Calculated properties

crystal  space group  theory  result
FeCo$_2$Zn  Fm-3m  DFT (r2SCAN)  cell volume (16 atoms) 182.2 Å³
CdHfN$_2$  R-3m  HSE12  volume of the conventional unit cell (hexagonal axes, 12 atoms) 149.8 Å³; volume per atom 12.49 Å³
GeSnO4  Cmmm  DFT (PBEsol)  unit cell volume 129.5 Å³; number of formula units Z 2; volume per atom 10.80 Å³
Cd$_4$SeTe$_3$  R3m  Stillinger-Weber (force field)  unit cell volume (hexagonal axes, 24 atoms) 776.2 Å³; volume per atom 32.34 Å³
NbMo  Cmm2  PET-OMat-S (machine-learned potential)  unit cell volume (12 atoms) 203.5 Å³
B$_5$AlN$_4$P$_2$  R3  DFT (PBEsol)  unit cell volume (hexagonal axes, Z = 3) 315.4 Å³
YRh$_2$AlGa  Fmm2  hybrid DFT (HSE06)  conventional cell volume (20 atoms) 353.4 Å³
TaNbTe  P4mm  HSE06+D3(BJ)  cell volume V 118.3 Å³; number of formula units Z 2; volume per atom 19.71 Å³
BaLaFe2O6  P4/mmm  DFT (r2SCAN)  volume of the unit cell (Z = 1) 120.6 Å³; volume per atom 12.06 Å³
LaBiAl$_2$O$_6$  R3  DFT (r2SCAN)  unit cell volume (hexagonal axes) 328.6 Å³; number of formula units Z 3; volume per atom 10.95 Å³
Mg$_3$HgRhNi  C2  DFT (r2SCAN)  unit cell volume 215.0 Å³; number of atoms in the cell 12; volume per atom 17.92 Å³
Sc6AlInN8  P2/m  DFT (PBE)  unit cell volume 181.8 Å³; number of atoms in the cell 16
corundum-type Mg$_4$Nb$_2$O$_9$  -  hybrid DFT (HSE06)  volume of the unit cell (Z = 2) 321.6 Å³
Ru2O3  R-3c  DFT (LDA)  unit-cell volume (hexagonal axes) 302.6 Å³; number of atoms in the cell 30
C$_{10}$H$_{10}$F$_4$N$_2$Zn  P2$_1$/c  HSE06+D3(BJ)  volume of the conventional unit cell 1057 Å³; number of atoms in the cell 108; volume per atom 9.791 Å³
cadmium pyroarsenate (Cd$_2$As$_2$O$_7$)  Fd-3m  MACE-MPA-0 (machine-learned potential)  unit cell volume (Z = 8) 986.9 Å³; volume per atom 11.22 Å³
Hf$_3$TiO$_8$  I-42m  DFT (r2SCAN)  unit cell volume 261.4 Å³; number of formula units Z 2
Mn$_2$FeNi$_3$  Cmmm  DFT (LDA)  volume of the conventional unit cell (Z = 2) 121.1 Å³
CdIn$_2$GeSb$_4$  I-42m  DFT (LDA)  conventional cell volume 511.2 Å³; number of formula units Z 2
AgW  Pm-3m  SevenNet-0 (machine-learned potential)  unit cell volume 33.91 Å³; number of formula units Z 1; volume per atom 16.95 Å³
KNaH$_2$  P4/mmm  DFT (LDA)  conventional cell volume 68.30 Å³; number of formula units Z 1; volume per atom 17.07 Å³
VHfCN  R3m  DFT (PBEsol)  conventional cell volume (hexagonal axes, 12 atoms) 122.4 Å³
PbHg$_3$S$_2$Se$_2$  Fmm2  DFT (r2SCAN)  cell volume (32 atoms) 957.3 Å³
BeHgS$_2$  R3m  PET-MAD-S 1.6 (machine-learned potential)  unit cell volume (hexagonal axes, 12 atoms) 235.6 Å³